Calculated properties

Ca3Ag6In5 [No. 71]; r²SCAN; hull distance 19 meV per atom; atomization energy per atom 2.87 eV atom⁻¹; D(EF) 0.41 per eV per atom; band-structure Sommerfeld coefficient γ_band 13.6 mJ/(mol K²); theoretical density 6.91 g/cc
La2Ni3Sn5 [No. 72]; r²SCAN; hull distance 34 meV per atom; atomization energy per atom 4.38 eV atom⁻¹; D(EF) 0.35 per eV per atom; band-structure Sommerfeld coefficient γ_band 8.2 mJ/(mol K²); theoretical density 8.02 g/cc; formation energy with SOC -0.567 eV atom⁻¹
CoIrSb2O8 [No. 2], (010) in-plane biaxial strain of +1.5%; PBEsol+DMFT; Sommerfeld coefficient γ 22.49 mJ/(mol K²)
TiNb3In2C2 [No. 156]; r²SCAN; hull distance 0.0 meV per atom; atomization energy per atom 6.10 eV atom⁻¹; D(EF) 0.32 per eV per atom; band-structure Sommerfeld coefficient γ_band 6.00 mJ/(mol K²); theoretical density 7.73 g/cc
Ca2ZnAsP [No. 36]; r²SCAN; molar heat capacity at constant volume at 50 K 31.0 J/(mol K); molar heat capacity at constant volume at 100 K 75.5 J/(mol K); molar heat capacity at constant volume at 200 K 108.0 J/(mol K); molar heat capacity at constant volume at 298 K 116.5 J/(mol K); molar heat capacity at constant volume at 600 K 122.5 J/(mol K); molar heat capacity at constant volume at 1000 K 124.0 J/(mol K)
In2GeS [No. 122]; r2SCAN+rVV10; molar heat capacity at constant volume at 50 K 36.4 J/(mol K); molar heat capacity at constant volume at 100 K 65.2 J/(mol K); molar heat capacity at constant volume at 200 K 88.0 J/(mol K); molar heat capacity at constant volume at 298 K 94.0 J/(mol K); molar heat capacity at constant volume at 600 K 98.4 J/(mol K); molar heat capacity at constant volume at 1000 K 99.2 J/(mol K)
Cs2BeTe2 [Ibam]; r2SCAN+rVV10; molar heat capacity at constant volume at 50 K 71.5 J/(mol K); molar heat capacity at constant volume at 100 K 94.5 J/(mol K); molar heat capacity at constant volume at 200 K 111.5 J/(mol K); molar heat capacity at constant volume at 298 K 118.0 J/(mol K); molar heat capacity at constant volume at 600 K 123.0 J/(mol K); molar heat capacity at constant volume at 1000 K 124.0 J/(mol K)
MgPtPd2 [No. 123]; PBEsol+DMFT; Sommerfeld coefficient γ 7.312 mJ/(mol K²)
Mn2Ge [No. 194]; r²SCAN; molar heat capacity at constant volume at 50 K 20.4 J/(mol K); molar heat capacity at constant volume at 100 K 47.7 J/(mol K); molar heat capacity at constant volume at 200 K 65.7 J/(mol K); molar heat capacity at constant volume at 298 K 70.5 J/(mol K); molar heat capacity at constant volume at 600 K 73.8 J/(mol K); molar heat capacity at constant volume at 1000 K 74.4 J/(mol K)
RuNi3 [No. 139]; PBEsol+DMFT; Sommerfeld coefficient γ 23.484 mJ/(mol K²)
CaCr2Al9 [P6/mmm]; r²SCAN; hull distance 130 meV per atom; atomization energy per atom 3.54 eV atom⁻¹; D(EF) 0.32 per eV per atom; band-structure Sommerfeld coefficient γ_band 9.1 mJ/(mol K²); theoretical density 3.21 g/cc
K8Ba3PbIr4O16 [No. 42]; harmonic phonons (r2SCAN, with PBEsol+U's Born charges); ω_upper/ω_lower of the lowest phonon gap (r2SCAN, 1 if none) 1.03; vibrational zero-point energy at the r²SCAN level 46.4 meV per atom; phonon entropy at 298 K calculated with r2SCAN 979 J/(mol K); harmonic heat capacity CV at 298 K (r2SCAN) 682 J/(mol K)